According to PET-OMat corrected by r²SCAN+U, by classical dynamics, Ca2TaVO6 in P21/m (remark: an upper limit) has a log10 of the O tracer diffusion coefficient (or its upper bound) at 1200 K with 2% O vacancies, from MD with a DFT-corrected potential of -7.27 cm²/s and a log₁₀ σ_O (ionic, 1200 K, 2% of O sites vacant, value or upper limit) of -1.61 log₁₀ of S/cm.